First-principles data

Crystal & Space group & Functional & Result \\
\hline
As1 B2 N1 & P-6m2 & rev-vdW-DF2 & cell volume 54.24 Å³; number of atoms in the cell 4 \\
Mg1 O8 Sr2 V2 & R-3m & PET-OMat-S (machine-learned potential) & unit cell volume (hexagonal axes, 39 atoms) 546.4 Å³; volume per atom 14.01 Å³ \\
Ba7Bi8O24 & I-4 & r2SCAN meta-GGA & unit cell volume 1290 Å³; number of formula units Z 2 \\
Bi2 O6 W1 & Pca21 & r2SCAN meta-GGA & conventional cell volume (36 atoms) 499.0 Å³; volume per atom 13.86 Å³ \\
N2 Ta1 Y1 & Pnma & DFT (PBEsol) & volume of the conventional unit cell (Z = 4) 196.1 Å³ \\
Be1 K1 P1 & P213 & r2SCAN meta-GGA & unit cell volume (12 atoms) 240.6 Å³ \\
Ca3WO6 & P21/c & HSE06 hybrid DFT & unit-cell volume 257.2 Å³; number of formula units Z 2; volume per atom 12.86 Å³ \\
AlB2-type ZrB2 & - & WC & unit cell volume 30.22 Å³; number of atoms in the cell 3 \\